First-principles data

At the r2SCAN with HSE06 band edges level, a Tm atom occupying a Sm lattice site (Tm<sub>Sm</sub>) in CsSm(CO<sub>3</sub>)<sub>2</sub> in C2/c, monoclinic shows a ZPL of the conduction-band-to-defect transition (initial charge state +1) of 4.89 eV, a reorganization energy for electron capture by the q = +1 defect of 1.28 eV, a mean phonon energy of the q → q − 1 electron-capture transition with q = +1 of 86 meV, a classical barrier for electron capture by multiphonon emission at a center of charge +1 of 2.55 eV, a peak photon energy emitted if electron capture by the +1 charge state is radiative of 3.61 eV and a luminescence band width at 300 K for capture of an electron by the defect with charge +1 of 0.81 eV.

According to r2SCAN meta-GGA, Ca<sub>3</sub>Ag<sub>8</sub> in Im-3m, cubic has a mean Bader basin volume V<sub>Bader</sub> of Ca of 16.9 Å3 and a mean Bader basin volume V<sub>Bader</sub> of Ag of 23.3 Å3.

At the r2SCAN meta-GGA level, ScAgZnIn in F-43m, cubic shows a number of electrons in occupied 3d states per Sc atom of 2.1, a DOS-weighted average of E − E<sub>F</sub> over occupied Sc 3d states of -2.17 eV, a number of electrons in occupied 4d states per Ag atom of 9.7, a DOS-weighted average of E − E<sub>F</sub> over occupied Ag 4d states of -5.84 eV, a number of electrons in occupied 3d states per Zn atom of 10 and a DOS-weighted average of E − E<sub>F</sub> over occupied Zn 3d states of -8.00 eV.

At the r2SCAN-L level, BaMoH<sub>6</sub> in R-3m, rhombohedral shows a calculated E<sub>gap</sub> of 0.0 eV.

According to r2SCAN meta-GGA, Rh<sub>2</sub>AuSn<sub>4</sub> in C2/m, monoclinic (elements: metals) has a minimum site-exchange energy of two unlike atoms of 0.51 eV.

According to HSE06 hybrid DFT, CH8N10 in P-1 has a calculated E<sub>g</sub> (direct) of 6.26 eV and a calculated band gap in the presence of spin-orbit coupling of 6.25 eV.

According to r2SCAN+rVV10 shifted to the HSE06 gap, C16H12Mn3N2O16 in P-1 has an index of refraction at 21° to the a-axis for a wavelength of 589 nm of 1.62, a 589 nm refractive index along an indicatrix axis inclined at 52° to b of 1.90 and a n (λ = 589 nm, E at 30° to c) of 1.94.

According to r2SCAN+rVV10, the Y (0001)/C-terminated WC (0001) (tungsten carbide structure) interface has an interfacial separation of 1.43 Å.